{"formula": "Cs2F6LiNa3", "sg": "No. 5", "xc": "PET-MAD-S 1.6 (machine-learned potential)", "cell volume V (Z = 2) [Å³]": 388.8, "volume per atom [Å³]": 16.20}
{"formula": "O8Ru2TiW", "sg": "No. 10", "xc": "PET-MAD-S 1.6 (machine-learned potential)", "cell volume V (Z = 1) [Å³]": 128.7}
{"formula": "Zr3Mn2Pd", "sg": "P4/mmm", "xc": "PBEsol", "cell volume V [Å³]": 98.03, "number of atoms in the cell": 6}
{"formula": "ScZrNi4Al2", "sg": "P-6m2", "xc": "r²SCAN+rVV10", "cell volume V (8 atoms) [Å³]": 114.4, "volume per atom [Å³]": 14.30}
{"formula": "B2PN", "sg": "P-4m2", "xc": "PET-OMAD-S (machine-learned potential)", "cell volume V [Å³]": 34.60, "number of formula units Z": 1}
{"formula": "H6LiPbTi", "sg": "No. 216", "xc": "PET-OMat-S (machine-learned potential)", "cell volume V (Z = 4) [Å³]": 419.7, "volume per atom [Å³]": 11.66}
{"formula": "ZrNb5C6", "sg": "C2/m", "xc": "PW91", "cell volume V (Z = 2) [Å³]": 278.1}
{"formula": "hexagonal B2Ti", "xc": "MS1", "cell volume V (Z = 1) [Å³]": 25.64}
{"formula": "Cu4Pd3Pt", "sg": "No. 229", "xc": "PET-OMAD-S (machine-learned potential)", "cell volume V (Z = 2) [Å³]": 208.4}
{"formula": "ordered Ta1.5Nb0.5Au", "sg": "No. 42", "xc": "MACE-MPA-0 (machine-learned potential)", "remark": "doubtful: it relaxed to a cell whose proportions differ from the given one's by over 8%", "cell volume V (24 atoms) [Å³]": 441.2}
{"formula": "TiPd3Si3", "sg": "Pnma", "xc": "r2SCAN", "cell volume V [Å³]": 423.6, "number of formula units Z": 4}
{"formula": "CuNaS", "sg": "No. 129", "xc": "HSE06", "cell volume V [Å³]": 101.4, "number of formula units Z": 2}
{"formula": "Ge3N4O2Ti", "sg": "No. 1", "xc": "PBEsol", "cell volume V (Z = 1) [Å³]": 146.3, "volume per atom [Å³]": 14.63}
{"formula": "ScB2C2", "sg": "Pmc21", "xc": "r2SCAN", "cell volume V (Z = 2) [Å³]": 98.20}
{"formula": "BaIn3Mg", "sg": "No. 119", "xc": "PBEsol", "cell volume V (Z = 2) [Å³]": 283.3, "volume per atom [Å³]": 28.33}
{"formula": "Pb4S3Se", "sg": "No. 59", "xc": "PET-OMAD-S (machine-learned potential)", "cell volume V [Å³]": 422.4, "number of formula units Z": 2}
{"formula": "Ba2IrO4", "sg": "I4/mmm", "xc": "PBEsol", "cell volume V [Å³]": 209.2, "number of atoms in the cell": 14, "volume per atom [Å³]": 14.95}
{"formula": "anatase-type O2Zr", "xc": "PET-OMat-S+D3(BJ) (machine-learned potential)", "cell volume V [Å³]": 172.6, "number of formula units Z": 4}
{"formula": "AlB2-type B2Ta", "sg": "No. 191", "xc": "HSE06", "cell volume V [Å³]": 27.20, "number of atoms in the cell": 3}
{"formula": "ordered Cd0.2Hg0.8Se0.2Te0.8", "sg": "No. 44", "xc": "Stillinger-Weber (force field)", "cell volume V [Å³]": 649.9, "number of atoms in the cell": 20}
{"formula": "Ce3CuSc4Zn2", "sg": "No. 123", "xc": "PBE", "cell volume V (Z = 1) [Å³]": 215.1}
{"formula": "AsCdRb", "sg": "No. 194", "xc": "r2SCAN", "cell volume V [Å³]": 193.7, "number of atoms in the cell": 6}
{"formula": "CsBiS2", "sg": "R3m", "xc": "PET-OMat-S (machine-learned potential)", "cell volume V (hexagonal axes, Z = 3) [Å³]": 375.6}
{"formula": "RuTa2V", "sg": "No. 123", "xc": "r2SCAN", "cell volume V [Å³]": 62.20, "number of formula units Z": 1}